Simulation summary

According to r2SCAN shifted to the HSE06 gap, MgAg2F8 (space group No. 14) has a refractive index at 589 nm (along b) of 1.50, a refractive index at 589 nm (at 45° from a) of 1.91 and a refractive index at 589 nm (at 26° from c) of 1.98.
At the r2SCAN+rVV10 shifted to the HSE06 gap level, PaNa2Se3 (space group No. 12) shows a refractive index at 589 nm (perpendicular to the ab plane) of 2.27, a refractive index at 589 nm (along b) of 2.39 and a refractive index at 589 nm (along a) of 2.40.
According to r2SCAN shifted to the HSE06 gap + spin-orbit coupling, Y2LaK3Te6 (space group No. 12) has a refractive index at 589 nm (perpendicular to the ab plane) of 2.56, a refractive index at 589 nm (along b) of 2.86 and a refractive index at 589 nm (along a) of 2.86.
According to r2SCAN+U shifted to the HSE06 gap, Na3CrCl6 (space group P-31c) has a refractive index at 589 nm (across c) of 1.71 and a refractive index at 589 nm (along c) of 1.72.
According to r2SCAN shifted to the HSE06 gap, GdTaO4 (space group P2/c) has a refractive index at 589 nm (at 15° from c) of 2.04, a refractive index at 589 nm (along b) of 2.06 and a refractive index at 589 nm (at 21° from a) of 2.16.
At the r2SCAN+rVV10 shifted to the HSE06 gap level, tetradymite-type Sb2Te2Se (space group R-3m) shows a refractive index at 589 nm (across c) of 5.38 and a refractive index at 589 nm (along c) of 7.05.
At the r2SCAN shifted to the HSE06 gap level, ScAsO3 (space group No. 15) shows a refractive index at 589 nm (along b) of 1.98, a refractive index at 589 nm (at 53° from a) of 2.01 and a refractive index at 589 nm (at 36° from c) of 2.09.
At the r2SCAN shifted to the HSE06 gap + spin-orbit coupling level, orthorhombic CsCaI3 (space group Pnma) shows a refractive index at 589 nm (along a) of 1.90, a refractive index at 589 nm (along b) of 1.90 and a refractive index at 589 nm (along c) of 1.89.
According to r2SCAN+rVV10 shifted to the HSE06 gap, CdTl2Se4 (space group No. 82) has a refractive index at 589 nm (across c) of 3.54 and a refractive index at 589 nm (along c) of 3.51.
According to r2SCAN+rVV10 shifted to the HSE06 gap, Rb3TaTe2Se2 (space group Fmm2) has a refractive index at 589 nm (along a) of 2.34, a refractive index at 589 nm (along b) of 2.52 and a refractive index at 589 nm (along c) of 2.38.
According to r2SCAN shifted to the HSE06 gap + spin-orbit coupling, CeBa2PoO6 (space group No. 148) has a refractive index at 589 nm (across c) of 2.40 and a refractive index at 589 nm (along c) of 2.37.
At the r2SCAN+rVV10 shifted to the HSE06 gap level, ordered Rb0.5Li0.5PrS2 (space group No. 63) shows a refractive index at 589 nm (along a) of 2.41, a refractive index at 589 nm (along b) of 2.34 and a refractive index at 589 nm (along c) of 2.37.
At the r2SCAN shifted to the HSE06 gap level, Rb4Ge3B6O17 (space group Cc) shows a refractive index at 589 nm (nearly perpendicular to the ab plane) of 1.59, a refractive index at 589 nm (along b) of 1.61 and a refractive index at 589 nm (at 6° from a) of 1.61.
At the r2SCAN shifted to the HSE06 gap level, Li6NdB3O9 (space group No. 14) shows a refractive index at 589 nm (at 22° from c) of 1.60, a refractive index at 589 nm (along b) of 1.66 and a refractive index at 589 nm (at 38° from a) of 1.66.
According to r2SCAN+rVV10 shifted to the HSE06 gap, CsEuTaS4 (space group P21/m) has a refractive index at 589 nm (perpendicular to the ab plane) of 2.23, a refractive index at 589 nm (along b) of 2.43 and a refractive index at 589 nm (along a) of 2.55.
At the r2SCAN+rVV10 shifted to the HSE06 gap level, PaLaKS4 (space group No. 74) shows a refractive index at 589 nm (along a) of 2.27, a refractive index at 589 nm (along b) of 2.11 and a refractive index at 589 nm (along c) of 2.21.
According to r2SCAN+rVV10 shifted to the HSE06 gap, C12H8N2O6S (space group No. 31) has a refractive index at 589 nm (along a) of 1.88, a refractive index at 589 nm (along b) of 1.94 and a refractive index at 589 nm (along c) of 1.86.
At the r2SCAN shifted to the HSE06 gap level, NbInBa4O8 (space group No. 65) shows a refractive index at 589 nm (along a) of 2.04, a refractive index at 589 nm (along b) of 2.08 and a refractive index at 589 nm (along c) of 2.04.
At the r2SCAN+rVV10 shifted to the HSE06 gap level, SbNSe (space group No. 14) shows a refractive index at 589 nm (along a) of 2.32, a refractive index at 589 nm (along b) of 3.14 and a refractive index at 589 nm (perpendicular to the ab plane) of 3.26.
At the r2SCAN shifted to the HSE06 gap level, FeSr6N5 (space group No. 193) shows a refractive index at 589 nm (across c) of 2.42 and a refractive index at 589 nm (along c) of 2.47.
At the r2SCAN+U shifted to the HSE06 gap level, CoCuYBaO5 (space group No. 129) shows a refractive index at 589 nm (across c) of 2.56 and a refractive index at 589 nm (along c) of 2.45.
According to r2SCAN shifted to the HSE06 gap + spin-orbit coupling, YbBr2 (ytterbium dibromide) (space group No. 60) has a refractive index at 589 nm (along a) of 1.92, a refractive index at 589 nm (along b) of 1.97 and a refractive index at 589 nm (along c) of 1.99.
According to r2SCAN+rVV10 shifted to the HSE06 gap, BaGeS2 (space group No. 26) has a refractive index at 589 nm (along a) of 4.08, a refractive index at 589 nm (along b) of 3.01 and a refractive index at 589 nm (along c) of 2.79.
According to r2SCAN+rVV10 shifted to the HSE06 gap, In2Ba4O7 (space group No. 63) has a refractive index at 589 nm (along a) of 2.01, a refractive index at 589 nm (along b) of 2.06 and a refractive index at 589 nm (along c) of 2.01.
At the r2SCAN+rVV10 shifted to the HSE06 gap level, C8H16CdCl4N6 (space group No. 2) shows a refractive index at 589 nm (at 35° from a) of 1.69, a refractive index at 589 nm (at 41° from c) of 1.75 and a refractive index at 589 nm (at 24° from b) of 1.77.
At the r2SCAN+U shifted to the HSE06 gap level, V2Al2O7 (space group No. 15) shows a refractive index at 589 nm (at 38° from c) of 1.95, a refractive index at 589 nm (along b) of 2.03 and a refractive index at 589 nm (at 21° from a) of 2.86.
According to r2SCAN shifted to the HSE06 gap, GeNb2O6 (space group Cc) has a refractive index at 589 nm (at 30° from c) of 2.43, a refractive index at 589 nm (along b) of 2.48 and a refractive index at 589 nm (at 30° from a) of 2.64.
At the r2SCAN+rVV10 shifted to the HSE06 gap level, HgCuNa2Br6 (space group No. 1) shows a refractive index at 589 nm (at 45° from b) of 2.04, a refractive index at 589 nm (at 19° from a) of 2.25 and a refractive index at 589 nm (at 41° from c) of 2.34.
According to r2SCAN shifted to the HSE06 gap, AmCrOS2 (space group No. 12) has a refractive index at 589 nm (at 8° from a) of 3.21, a refractive index at 589 nm (nearly perpendicular to the ab plane) of 3.45 and a refractive index at 589 nm (along b) of 3.69.
According to r2SCAN+rVV10 shifted to the HSE06 gap, KAcTe2 (space group P63/mmc) has a refractive index at 589 nm (across c) of 2.60 and a refractive index at 589 nm (along c) of 2.47.
According to r2SCAN shifted to the HSE06 gap, CuK2F5 (space group No. 123) has a refractive index at 589 nm (across c) of 1.53 and a refractive index at 589 nm (along c) of 1.67.
According to r2SCAN shifted to the HSE06 gap, Ba2AuO3 (space group Cmcm) has a refractive index at 589 nm (along a) of 2.32, a refractive index at 589 nm (along b) of 2.30 and a refractive index at 589 nm (along c) of 2.23.